r2SCAN run on RhAuCd₂In₂ (space group No. 99), 3 + 3 superlattice finished: volume = 22 Å³/atom
LAK run on BaCaMg (space group No. 74) finished: volume = 44 Å³/atom
HSE06 run on (010) Ni₃Si₄ surface (space group No. 12), 5.4 Å film finished: density of states within about 0.2 eV of the Fermi level = 0.232 states/eV per atom
r2SCAN run on LaHg₂ (space group No. 191) finished: site moments (La) = 0.12 μB
vdW-DF3-opt1 run on Hg₄AgAl₃ (space group No. 123) finished: density of states within about 0.2 eV of the Fermi level = 0.359 states/eV per atom
r2SCAN run on YMgPdGa (space group F-43m) finished: elastic constant (C11) = 106 GPa, elastic constant (C12) = 69.7 GPa, elastic constant (C44) = 30.6 GPa
r2SCAN run on CaVO(AsO₄) (space group No. 4) finished: shear modulus = 53.8 GPa, Young's modulus = 133 GPa, Poisson ratio = 0.23, density = 4.15 g/cm³, hydrostatic bulk modulus = 78.2 GPa, universal anisotropy index = 0.35
r2SCAN run on wolframite-type gallium orthotantalate finished: mean phonon frequency (Ga) = 226 cm-1, mean phonon frequency (Ta) = 182 cm-1, mean phonon frequency (O) = 480 cm-1
r2SCAN run on Y6Sc2Al (space group P42/mnm) finished: states at the Fermi level = 1.00 per eV per atom
r2SCAN run on TaSbO4 (space group Pnna) finished: bulk over shear modulus = 1.94, longitudinal sound speed = 4.80 km/s, transverse sound speed = 2.65 km/s, mean sound speed = 2.95 km/s, Debye temperature = 368 K, minimum lattice thermal conductivity = 0.98 W/(m K)
r2SCAN run on TiWN₃ (space group No. 10) finished: density = 9.22 g/cm³, cohesive energy = 6.42 eV/atom, states at Fermi level = 0.12 per eV per atom
r2SCAN run on Sc₂TiNiIr₂Al₃ (space group No. 38) finished: states at Fermi level with spin-orbit coupling = 0.48 per eV per atom, cohesive energy with spin-orbit coupling = 5.38 eV/atom
r2SCAN run on TiNi₃Si₈ (space group No. 166), cobalt dopant on a nickel site (site 2 of 2), 1 in 12 finished: substitution energy = -0.6 eV
r2SCAN+U run on MgNiSi₂O₆ (space group No. 15) finished: computed least direct gap slope with log volume = -2.20 eV, log moment slope with log volume = 0.00, hydrostatic bulk modulus = 124 GPa
HSE06 run on low quartz (silicon(IV) oxide), gallium–gallium complex (Ga_Si–Ga_Si) (remark: the host may rearrange around Ga_Si–Ga_Si(+1); shallow levels aren't counted) finished: highest stable charge = 1 e
HSE06 with spin-orbit coupling where it matters, at 300 K run on Ba₂CaP₂ (space group No. 14) finished: density-of-states mass of the electrons in HSE06 = 1.96 mₑ
r2SCAN with HSE06 band edges run on ZnSiAsP (space group Cc), Li on Zn's site, in the growth that favours it most finished: formation energy with Fermi level in mid gap = 0.33 eV
r2SCAN+rVV10 run on RbCrCl₃ (space group No. 2), neutral chromium vacancy (4-fold site), 30-atom cell (remark: not the ground state) finished: net spin moment of the cell = 18 μB, largest spin moment on one atom = 3.578 μB
r2SCAN run on Y₈RuAg₂ (space group No. 12) finished: mean Bader basin volume (Y) = 21.4 Å³, mean Bader basin volume (Ru) = 45.4 Å³, mean Bader basin volume (Ag) = 40.9 Å³
r2SCAN run on Rb₂Li₁₄Pb₃O₁₄ (space group No. 71) finished: formation energy = -1.8 eV/atom
r2SCAN run on La₃Mg₂Al₇ (space group No. 166) finished: computed band gap = 0.0 eV
r2SCAN run on Ag₅InSn₂ (space group No. 139) finished: electrons per atom (filled shells, Sn 5s) = 1.6, band centre from the Fermi level (filled shells, Sn 5s) = -7.21 eV, electrons per atom (filled shells, Sn 5p) = 3.0, band centre from the Fermi level (filled shells, Sn 5p) = -3.33 eV
r2SCAN run on Y4PtCu3 (space group Pmm2) finished: states at the Fermi level per eV per atom of its element (Y 4d) = 0.95, states at the Fermi level per eV per atom of its element (Pt 5d) = 0.099, states at the Fermi level per eV per atom of its element (Cu 3d) = 0.065
r2SCAN+rVV10 shifted to the HSE06 gap run on Cs₂MnZrS₄ (space group No. 70) finished: refractive index at 589 nm (along a) = 2.17, refractive index at 589 nm (along b) = 2.00, refractive index at 589 nm (along c) = 1.97